DFT (LDA) run on ZnNiN in P4/mmm, using the MgNiN cell parameters (remark: doubtful: the average over energy may be far from the value at the Fermi level itself, and can even change the other way) finished: density of states N(E) averaged over approximately E_F ± 0.2 eV = 0.740 states/eV per atom
MS-B86bl run on Pd3AuBi6Sb2 (0001) in R-3, thickness t = 11.9 Å finished: density of states N(E) averaged over approximately E_F ± 0.2 eV = 0.558 states/eV per atom
vdW-DF3-opt2 run on YRu2GeP in I4mm finished: density of states N(E) averaged over approximately E_F ± 0.2 eV = 0.348 states/eV per atom
DFT-r2SCAN run on ZnCu6Si in P-6m2 finished: density of states N(E) averaged over approximately E_F ± 0.2 eV = 0.281 states/eV per atom
DFT-PBEsol run on CaCrF6 in R-3 finished: density of states N(E) averaged over approximately E_F ± 0.2 eV = 0.945 states/eV per atom, degree of spin polarisation around E_F = 100 %, maximum local spin moment = 1.892 μB
DFT-r2SCAN run on Ti3Cu7 in C2/m finished: density of states N(E) averaged over approximately E_F ± 0.2 eV = 0.865 states/eV per atom
MS0 run on Zr3AlN in Cmcm, under uniaxial strain of +3% in the [001] direction finished: density of states N(E) averaged over approximately E_F ± 0.2 eV = 0.527 states/eV per atom
TM run on W2Ta3C5 in R-3m finished: density of states N(E) averaged over approximately E_F ± 0.2 eV = 0.391 states/eV per atom
DFT-PBEsol run on PbCd2SnTe4 in Pmmm finished: density of states N(E) averaged over approximately E_F ± 0.2 eV = 0.200 states/eV per atom
vdW-DF-cx run on CrIrNi (010) in P21/m, thickness t = 4.2 Å finished: density of states N(E) averaged over approximately E_F ± 0.2 eV = 1.181 states/eV per atom
DFT (LDA) run on HfRuCoAl in F-43m finished: density of states N(E) averaged over approximately E_F ± 0.2 eV = 0.127 states/eV per atom
TPSS run on HfMoGe2 in R-3m finished: density of states N(E) averaged over approximately E_F ± 0.2 eV = 0.607 states/eV per atom, average v_F = 2.958 10⁵ m/s
DFT-HSE06 run on MoSi2-type Au2Al in I4/mmm, biaxial ε_∥ = -1%, (001) plane finished: density of states N(E) averaged over approximately E_F ± 0.2 eV = 0.203 states/eV per atom, average v_F = 13.18 10⁵ m/s, energy difference ΔE with respect to the unstrained lattice = 1.879 meV per atom, mean in-plane normal stress in the tension-positive convention = -1.771 GPa
TM run on Y3Ir in Cmcm, at 2 GPa finished: density of states N(E) averaged over approximately E_F ± 0.2 eV = 1.123 states/eV per atom
DFT-HSE06 run on TiGe in Pnma, using the TiSi cell parameters finished: density of states N(E) averaged over approximately E_F ± 0.2 eV = 0.170 states/eV per atom
DFT-r2SCAN run on Sc3Zr2Co2 in C2/m finished: density of states N(E) averaged over approximately E_F ± 0.2 eV = 0.964 states/eV per atom
DFT-PBEsol run on LuCoGa5 in P4/mmm finished: density of states N(E) averaged over approximately E_F ± 0.2 eV = 0.273 states/eV per atom
DFT-r2SCAN run on BaCo2Ge in P63/mmc finished: density of states N(E) averaged over approximately E_F ± 0.2 eV = 0.320 states/eV per atom, degree of spin polarisation around E_F = -18.15 %, maximum local spin moment = 1.776 μB
GAM run on MnFe3PtNi in Pmm2, under an applied pressure of 2.5 GPa finished: density of states N(E) averaged over approximately E_F ± 0.2 eV = 0.738 states/eV per atom, degree of spin polarisation around E_F = -56.43 %, maximum local spin moment = 3.320 μB
DFT-PBEsol run on Ti2RuRh in Fm-3m finished: density of states N(E) averaged over approximately E_F ± 0.2 eV = 0.913 states/eV per atom, average v_F = 3.294 10⁵ m/s, orientationally averaged unscreened plasma frequency = 4.640 eV, ρ × λ (directional average) = 8.957 10⁻¹⁶ Ω m²
HISS run on Nb4V2C3 in P31m finished: density of states N(E) averaged over approximately E_F ± 0.2 eV = 0.244 states/eV per atom
DFT-r2SCAN run on Mn3As in Cmcm (remark: not the ground state) finished: density of states N(E) averaged over approximately E_F ± 0.2 eV = 0.678 states/eV per atom, degree of spin polarisation around E_F = -34.14 %, maximum local spin moment = 4.050 μB
TM run on BaAu2ZnGa in I-4m2 finished: density of states N(E) averaged over approximately E_F ± 0.2 eV = 0.492 states/eV per atom
BLYP run on YO2 in P42/mnm finished: density of states N(E) averaged over approximately E_F ± 0.2 eV = 1.869 states/eV per atom